DFT results

With HSE12s, we obtain for orthorhombic AuPt [No. 59] a unit cell volume (Z = 2) of 65.13 Å³.